Simulation summary

hcp calcium metal (P6₃/mmc); RPA@r2SCAN; E − E_fcc: 1.86 meV per atom